{"compound": "intermetallic MnCo8", "space_group": "I4/mmm", "method": "DFT (r2SCAN)", "ρ_calc [g cm⁻³]": 8.71, "energy relative to competing phases [meV atom⁻¹]": 44, "cohesive energy per atom [eV/atom]": 4.57, "D(E_F) [per eV per atom]": 0.59}